Computed values

Co2CuSn4 (R-3m) by GGA-PBEsol => unit cell volume (hexagonal axes, 21 atoms) 379.5 Å³, volume per atom 18.07 Å³
TiCo4Ag3 (I4/mmm) by SOGGA => unit cell volume 210.2 Å³, number of formula units Z 2
LaZrAg2Sb2 (P-3m1) by SevenNet-0 (machine-learned potential) => unit cell volume 145.2 Å³, number of atoms in the cell 6
SnSi2 (I4/mmm) by DFT-LDA => unit cell volume 111.8 Å³, number of formula units Z 2
YTiSi (P4/nmm) by PET-OMat-S (machine-learned potential) => unit cell volume 123.4 Å³, number of atoms in the cell 6, volume per atom 20.57 Å³
Al2Sn2Si2O11 (P-1) by HSE06+D3(BJ) => unit cell volume 237.5 Å³, number of formula units Z 1
Lu2InSbO6 (R3) by GGA-PBEsol => unit cell volume (hexagonal axes) 410.6 Å³, number of formula units Z 3, volume per atom 13.69 Å³
Tc6PdPt (P-6m2) by r²SCAN => unit cell volume 114.6 Å³, number of formula units Z 1, volume per atom 14.32 Å³
BeHgPbSe4 (Ama2) by MACE-MPA-0 (machine-learned potential) => unit cell volume (28 atoms) 781.5 Å³, volume per atom 27.91 Å³
ScNbO4 (I41/amd) by HSE => unit cell volume (Z = 4) 312.0 Å³
PtSi (Pm-3m) by rVV10 => unit cell volume 30.20 Å³, number of atoms in the cell 2
Fe2Mo (P63/mmc) by EAM (force field) => unit cell volume (Z = 4) 157.7 Å³